Task: estimate the r2SCAN result for B2 LiMg in Pm-3m.
Answer: volume of the unit cell 40.38 Å³ and number of atoms in the cell 2

Q: What does r2SCAN+rVV10 give for Tl₅Nb₂S₄Br₉ in No. 71?
A: The volume of the unit cell (Z = 2) is 1146 Å³.

Q: What does PBEsol give for Pt₂AlSn₂ in No. 115?
A: The volume of the unit cell (Z = 1) is 113.8 Å³.

Task: estimate the r2SCAN+rVV10 result for MoMnSb₂ in No. 156.
Answer: volume of the unit cell (Z = 20) 1806 Å³